{"formula": "Pt3Cu3Zn2", "sg": "Pmmm, no. 47", "xc": "r2SCAN", "elastic constant C44 [GPa]": 94.8, "elastic constant C55 [GPa]": 94.1, "elastic constant C66 [GPa]": 96.9}
{"formula": "Ca2PtN2", "sg": "Immm, no. 71", "case": "(011)-oriented surface", "xc": "r2SCAN", "surface energy per unit area [J/m^2]": 0.9}
{"formula": "LuZrMnB6", "sg": "Pbam", "xc": "r2SCAN", "enthalpy of formation [eV/atom]": -0.8}
{"formula": "InSbTe3", "sg": "P21/m, no. 11", "xc": "r²SCAN+rVV10", "mass density [g/cm³]": 6.26, "decomposition energy (negative if stable) [meV atom⁻¹]": 46, "cohesive energy [eV/atom]": 2.82}
{"formula": "R-3m Ca2AsI(0001) on I41/amd ThCl4(100)", "xc": "r²SCAN+rVV10 with HSE06 band edges", "valence band offset (Ca2AsI relative to ThCl4) [eV]": 3.64, "conduction band offset (Ca2AsI relative to ThCl4) [eV]": 0.66}
{"formula": "beta-Rb2CO3", "sg": "Pnma, no. 62", "xc": "r2SCAN", "valence-band separation E_v1 − E_v2 [eV]": 0.00}
{"formula": "Y2FeRh4B4", "sg": "Fmmm, no. 69", "xc": "r2SCAN", "magnitude of e²qQ/h at the B site [MHz]": 0.817, "highest B NQR frequency [MHz]": 0.466}
{"formula": "LiSr3As2H", "sg": "Pnma, no. 62", "case": "T = 600 K", "xc": "r2SCAN", "intragrain lattice thermal conductivity along a for a grain size of 100 nm [W m-1 K-1]": 1.1, "κ_L ∥ b (within one 100 nm grain) [W m-1 K-1]": 1.3, "c-axis lattice thermal conductivity of a single 100 nm grain [W m-1 K-1]": 0.77}
{"formula": "HgCdSnSe4", "sg": "I-4, no. 82", "xc": "r²SCAN+rVV10", "volume per atom [Å³/atom]": 28}
{"formula": "VP", "sg": "I41md", "case": "(107) surface", "xc": "r2SCAN", "surface energy per unit area [J/m^2]": 2.3}
{"formula": "Ba2ErNbO6", "sg": "Fm-3m", "xc": "r2SCAN", "conduction-band effective mass [m_e]": 0.77}
{"formula": "Mg3Ag4", "sg": "R-3, no. 148", "xc": "r2SCAN", "volume-normalized absorption cross section of a small nanosphere in water (400–700 nm) [μm²/μm³]": 16, "volume-normalized absorption cross section of a small nanosphere in water (700–1350 nm) [μm²/μm³]": 1.5}
{"formula": "Ca3MgAg4", "sg": "P4/mmm", "xc": "r2SCAN", "elastic constant C11 [GPa]": 74.2, "elastic constant C12 [GPa]": 25.8, "elastic constant C13 [GPa]": 35.0, "elastic constant C33 [GPa]": 68.4, "elastic constant C44 [GPa]": 18.0, "elastic constant C66 [GPa]": 11.5}
{"formula": "KBe2(BO3)F2", "sg": "R-3c, no. 167", "case": "T = 300 K", "xc": "r2SCAN", "C_V/V [MJ/(m³ K)]": 2.21}
{"formula": "CuMnInSe3", "sg": "Cm, no. 8", "xc": "r²SCAN+rVV10", "mean on-site force constant Φ_ii of Cu [N/m]": 62, "mean on-site force constant Φ_ii of Mn [N/m]": 103, "mean on-site force constant Φ_ii of In [N/m]": 136, "mean on-site force constant Φ_ii of Se [N/m]": 128}
{"formula": "CuAlCOCl4", "sg": "P-1, no. 2", "case": "valence-band holes", "xc": "r²SCAN+SOC", "remark": "The holes are so heavy that they may hop rather than move in bands, which the calculation assumes", "highest power factor normalised by the relaxation time at 300 K [×10¹⁰ W/(m K² s)]": 2.8, "highest power factor normalised by the relaxation time at 600 K [×10¹⁰ W/(m K² s)]": 2.7, "highest power factor normalised by the relaxation time at 900 K [×10¹⁰ W/(m K² s)]": 2.5}
{"formula": "Cs2UO2Cl4", "sg": "C2/m", "case": "at 300 K", "xc": "r²SCAN+rVV10", "intragrain lattice thermal conductivity along a for a grain size of 100 nm [W m-1 K-1]": 0.45}
{"formula": "Nb2Ru6B", "sg": "Fm-3m", "case": "(110) surface", "xc": "r2SCAN", "work function [eV]": 4.2}
{"formula": "ZrTiTe4", "sg": "P2/m", "case": "+2.4% biaxial strain in the (100) plane, other dimensions held", "xc": "HSE06+D3(BJ)", "electronic density of states near the Fermi level (within about 0.2 eV) [states/eV per atom]": 0.241, "total energy per atom referenced to zero strain [meV atom⁻¹]": 11.13, "direction-averaged in-plane stress σ_ip (positive for tension) [GPa]": 2.592}
{"formula": "TiAu2Ag6", "sg": "C2/m, no. 12", "xc": "HSE06", "enthalpy of formation [eV/atom]": 0.0}
{"formula": "MgZr6Zn", "sg": "Pm-3, no. 200", "xc": "r2SCAN", "plasma frequency [eV]": 3.26, "√⟨v_F²⟩ [×10⁵ m/s]": 2.67, "product of resistivity and mean free path [×10⁻¹⁶ Ω m²]": 14.9}
{"formula": "MnCrO3", "sg": "P-1", "case": "at 300 K", "xc": "r²SCAN+U", "phonon thermal conductivity (κ_ph) [W m-1 K-1]": 24, "k_L (no isotope scattering) [W m-1 K-1]": 24, "lattice thermal conductivity at a grain size of 100 nm [W m-1 K-1]": 13, "phononic thermal diffusivity [mm²/s]": 7.8, "C_V/V [MJ/(m³ K)]": 3.05, "mode-heat-capacity-weighted average anharmonic linewidth as a percentage of frequency": 0.83}
{"formula": "hexagonal Laves phase TaFe2", "case": "(10-10)-oriented surface, terminated by Ta2Fe over 2 Fe", "xc": "r2SCAN", "out-of-plane displacement of outer tantalum atoms (positive away from the slab centre) [Å]": -0.20, "out-of-plane displacement of outer iron atoms (positive away from the slab centre) [Å]": 0.09}
{"formula": "K4CdCl6", "sg": "R-3c, no. 167", "xc": "r²SCAN+rVV10", "bulk modulus K [GPa]": 22}
{"formula": "KH", "sg": "Fm-3m, no. 225", "case": "valence-band holes", "xc": "HSE06+SOC", "thermoelectric power at 600 K and a carrier density of 1e+18 cm⁻³ [μV/K]": 858, "thermoelectric power at 600 K and a carrier density of 1e+19 cm⁻³ [μV/K]": 659, "thermoelectric power at 600 K and a carrier density of 1e+20 cm⁻³ [μV/K]": 461, "thermoelectric power at 600 K and a carrier density of 1e+21 cm⁻³ [μV/K]": 266}
{"formula": "Y3Ag2Al4", "sg": "C2/m, no. 12", "xc": "r2SCAN", "number of electrons in occupied 4d states per Y atom": 2.1, "barycentre of the filled part of the Y 4d band referenced to the Fermi energy [eV]": -2.16, "number of electrons in occupied 4d states per Ag atom": 9.7, "barycentre of the filled part of the Ag 4d band referenced to the Fermi energy [eV]": -5.46, "number of electrons in occupied 3p states per Al atom": 2.4, "barycentre of the filled part of the Al 3p band referenced to the Fermi energy [eV]": -2.47}
{"formula": "CaAu6", "sg": "C2/c", "xc": "r2SCAN", "enthalpy of formation [eV/atom]": -0.4}
{"formula": "Sr2GaTaO6", "sg": "Fm-3m, no. 225", "xc": "r2SCAN", "highest O NQR frequency [MHz]": 0.629}
{"formula": "Zr2Rh5Sn", "sg": "Pbam", "xc": "r2SCAN", "elastic constant C11 [GPa]": 332, "elastic constant C12 [GPa]": 125, "elastic constant C13 [GPa]": 155, "elastic constant C22 [GPa]": 337, "elastic constant C23 [GPa]": 161, "elastic constant C33 [GPa]": 304}
{"formula": "LaMgPt4Ga2", "sg": "R-3m, no. 166", "xc": "r2SCAN", "enthalpy of formation [eV/atom]": -0.9}
{"formula": "WCu2Zn", "sg": "P4/mmm", "xc": "r2SCAN", "min. optical phonon freq. at Γ (imag. as negative) [1/cm]": 115.9}
{"formula": "Ag2HgGeS4", "sg": "Pc, no. 7", "xc": "r2SCAN", "ε_∞": 7.34, "ionic dielectric constant ε_ion": 5.47, "refractive index (RI)": 2.71, "n_max − n_min": 0.068, "below-bandgap Fresnel reflectance": 0.212, "electronic polarisability [Å³ per formula unit]": 30.0}